{"formula": "SrMg2S3", "sg": "P-3m1", "case": "Sr vacancy", "xc": "r²SCAN with HSE06 band edges", "remark": "further charges may be stable", "transition level (2+/2−) above Ev [eV]": 0.78, "transition level (2+/2−) below Ec [eV]": 2.76}
{"formula": "polar orthorhombic HfO₂", "sg": "No. 29", "case": "yttrium–silicon complex (Y_Hf–Si_Hf)", "xc": "r²SCAN", "acceptor level (0/−) above Ev [eV]": 0.40, "transition level (−/3−) above Ev [eV]": 4.44}
{"formula": "Ca₄TiN₄", "sg": "No. 2", "case": "antisite titanium on the calcium sublattice, Wyckoff 2i, at 0.26 0.77 0.52 in direct coordinates", "xc": "r²SCAN with HSE06 band edges", "remark": "further charges may be stable", "double donor level (2+/+) above Ev [eV]": 1.91, "double donor level (2+/+) below Ec [eV]": 0.57}
{"formula": "trigonal YOF", "case": "oxygen monovacancy", "xc": "DD-RSH-CAM", "remark": "further charges may be stable", "double donor level (2+/+) above Ev [eV]": 5.83, "double donor level (2+/+) below Ec [eV]": 2.71, "donor level (+/0) above Ev [eV]": 6.06, "donor level (+/0) below Ec [eV]": 2.47, "acceptor level (0/−) above Ev [eV]": 7.33, "acceptor level (0/−) below Ec [eV]": 1.20}
{"formula": "hexagonal GaN", "case": "zinc–cadmium complex (Zn_Ga–Cd_Ga)", "xc": "r²SCAN", "acceptor level (0/−) above Ev [eV]": 0.21, "double acceptor level (−/2−) above Ev [eV]": 0.93}
{"formula": "normal spinel MgIn₂S₄", "case": "indium monovacancy", "xc": "HSE06", "remark": "further charges may be stable", "transition level (3+/+) above Ev [eV]": 0.71, "transition level (3+/+) below Ec [eV]": 2.04, "transition level (+/−) above Ev [eV]": 1.46, "transition level (+/−) below Ec [eV]": 1.29, "transition level (−/3−) above Ev [eV]": 1.80, "transition level (−/3−) below Ec [eV]": 0.95}
{"formula": "La3CuGeSe7", "sg": "P63", "case": "Cu vacancy", "xc": "r²SCAN+rVV10 with HSE06 band edges", "remark": "further charges may be stable", "acceptor level (0/−) above Ev [eV]": 0.21, "acceptor level (0/−) below Ec [eV]": 1.94}
{"formula": "Ba₄B₂ON₄", "sg": "No. 64", "case": "carbon substituting for nitrogen", "xc": "DD-RSH-CAM", "donor level (+/0) above Ev [eV]": 1.47, "donor level (+/0) below Ec [eV]": 3.44, "acceptor level (0/−) above Ev [eV]": 2.30, "acceptor level (0/−) below Ec [eV]": 2.60}
{"formula": "double perovskite Ca₃TeO₆", "case": "oxygen monovacancy, on the 4e position, fractional coordinates 0.17, 0.18, 0.45", "xc": "HSE06", "remark": "further charges may be stable", "transition level (2+/0) above Ev [eV]": 2.49, "transition level (2+/0) below Ec [eV]": 2.96}
{"formula": "γ-TeO₂", "sg": "No. 19", "case": "oxygen monovacancy, 4a (0.23, 0.36, 0.54)", "xc": "r²SCAN with HSE06 band edges", "remark": "further charges may be stable", "transition level (2+/0) above Ev [eV]": 1.94, "transition level (2+/0) below Ec [eV]": 2.30}
{"formula": "NaDySe2", "sg": "R-3m", "case": "Mg on Na's site", "xc": "HSE06", "remark": "4f levels left out", "donor level (+/0) above Ev [eV]": 2.58, "donor level (+/0) below Ec [eV]": 0.04}
{"formula": "CuMg2GaS4", "sg": "I-42m", "case": "Mg on Ga's site", "xc": "r²SCAN with HSE06 band edges", "remark": "further charges may be stable", "acceptor level (0/−) above Ev [eV]": 0.68, "acceptor level (0/−) below Ec [eV]": 2.27}
{"formula": "Mg6Se5S", "sg": "C2/m", "case": "Li on Mg's site, site 8j at 0.24 0.34 0.75", "xc": "r²SCAN with HSE06 band edges", "remark": "further charges may be stable", "acceptor level (0/−) above Ev [eV]": 0.13, "acceptor level (0/−) below Ec [eV]": 2.65}
{"formula": "4H-SiC", "case": "complex of vanadium substituting for silicon and magnesium substituting for silicon", "xc": "r²SCAN", "donor level (+/0) above Ev [eV]": 0.06, "acceptor level (0/−) above Ev [eV]": 0.45, "double acceptor level (−/2−) above Ev [eV]": 1.91}
{"formula": "orthorhombic Al₂Mo₃O₁₂", "case": "niobium substituting for molybdenum, on the 8d position, fractional coordinates 0.15, 0.1, 0.38", "xc": "HSE06", "acceptor level (0/−) above Ev [eV]": 1.33, "acceptor level (0/−) below Ec [eV]": 3.95}
{"formula": "Cs4Mg3H10", "sg": "Cmce", "case": "Zn on Mg's site, site 4a at 0 0 0", "xc": "r²SCAN with HSE06 band edges", "transition level (2+/0) above Ev [eV]": 1.81, "transition level (2+/0) below Ec [eV]": 2.46}